Computed values

At the r2SCAN+U level, Sr$_{2}$ScWO$_{6}$ (P$\bar{1}$, No. 2) shows a valence-band separation E$_{v1}$ − E$_{v2}$ within the VBM spin channel of 2.28 eV.
According to r²SCAN, PuGeF$_{7}$ (P2$_{1}$, No. 4) has a valence-band separation E$_{v1}$ − E$_{v2}$ within the VBM spin channel of 0.00 eV.
At the r2SCAN+U+rVV10 level, CsTlCo2Br8 (P-1) shows a valence-band separation E$_{v1}$ − E$_{v2}$ within the VBM spin channel of 0.00 eV.
According to r²SCAN, La$_{2}$Fe$_{2}$O$_{3}$S$_{2}$ (I4/mmm, No. 139) has a valence-band separation E$_{v1}$ − E$_{v2}$ within the VBM spin channel of 0.15 eV.
According to r2SCAN+U+rVV10, CsMnCl$_{3}$ (R$\bar{3}$m, No. 166) has a valence-band separation E$_{v1}$ − E$_{v2}$ within the VBM spin channel of 0.00 eV.
According to r2SCAN+U, K$_{2}$Ni(CO$_{3}$)(PO$_{4}$) (P2$_{1}$/m, No. 11) has a valence-band separation E$_{v1}$ − E$_{v2}$ within the VBM spin channel of 0.01 eV.
At the r2SCAN+rVV10 level, Nd2USe5 (Pnma) shows a valence-band separation E$_{v1}$ − E$_{v2}$ within the VBM spin channel of 0.22 eV.
At the r2SCAN+U level, FeSb(P$_{2}$O$_{7}$)$_{2}$ (Pna2$_{1}$, No. 33) shows a valence-band separation E$_{v1}$ − E$_{v2}$ within the VBM spin channel of 0.00 eV.
At the r²SCAN level, NaRuF6 (R-3) shows a valence-band separation E$_{v1}$ − E$_{v2}$ within the VBM spin channel of 0.01 eV.
According to r2SCAN+U, KSnMoF$_{6}$ (P3, No. 143) has a valence-band separation E$_{v1}$ − E$_{v2}$ within the VBM spin channel of 0.19 eV.
At the r2SCAN+U level, CoNb$_{2}$O$_{6}$ (C2/m, No. 12) shows a valence-band separation E$_{v1}$ − E$_{v2}$ within the VBM spin channel of 0.10 eV.
According to r2SCAN+rVV10, K2NbI2Br4 (C2/m) has a valence-band separation E$_{v1}$ − E$_{v2}$ within the VBM spin channel of 1.02 eV.
At the r2SCAN+U level, CoSnF$_{4}$ (P$\bar{1}$, No. 2) shows a valence-band separation E$_{v1}$ − E$_{v2}$ within the VBM spin channel of 0.03 eV.
According to r²SCAN, Am4Zr3O12 (P-1) has a valence-band separation E$_{v1}$ − E$_{v2}$ within the VBM spin channel of 0.01 eV.
At the r2SCAN+rVV10 level, Cs2TcI5Br (I4mm) shows a valence-band separation E$_{v1}$ − E$_{v2}$ within the VBM spin channel of 0.03 eV.
At the r2SCAN+rVV10 level, Gd$_{2}$Cl$_{3}$ (C2/m, No. 12) shows a valence-band separation E$_{v1}$ − E$_{v2}$ within the VBM spin channel of 0.24 eV.
At the r²SCAN level, Li$_{2}$AgTiF$_{8}$ (Cmmm, No. 65) shows a valence-band separation E$_{v1}$ − E$_{v2}$ within the VBM spin channel of 0.29 eV.
At the r2SCAN+U level, AgCoF$_{4}$ (P$\bar{1}$, No. 2) shows a valence-band separation E$_{v1}$ − E$_{v2}$ within the VBM spin channel of 0.01 eV.
According to r2SCAN+rVV10, NaPb2PuCl8 (P2/m) has a valence-band separation E$_{v1}$ − E$_{v2}$ within the VBM spin channel of 0.05 eV and an energy separation between the spin-up and spin-down valence-band maxima of 1.40 eV.
According to r2SCAN+rVV10, K$_{2}$CuBr$_{4}$ (P4/mmm, No. 123) has a valence-band separation E$_{v1}$ − E$_{v2}$ within the VBM spin channel of 0.58 eV.
At the r2SCAN+U+rVV10 level, KAgFeBr5 (C2/c) shows a valence-band separation E$_{v1}$ − E$_{v2}$ within the VBM spin channel of 0.02 eV.
According to r2SCAN+U+rVV10, KLiFe$_{2}$Br$_{8}$ (P$\bar{3}$, No. 147) has a valence-band separation E$_{v1}$ − E$_{v2}$ within the VBM spin channel of 0.00 eV.
At the r²SCAN level, KYCu$_{2}$O$_{4}$ (P4/mmm, No. 123) shows a valence-band separation E$_{v1}$ − E$_{v2}$ within the VBM spin channel of 0.00 eV.
According to r²SCAN, Cm$_{3}$SbO$_{7}$ (Cmcm, No. 63) has a valence-band separation E$_{v1}$ − E$_{v2}$ within the VBM spin channel of 0.01 eV.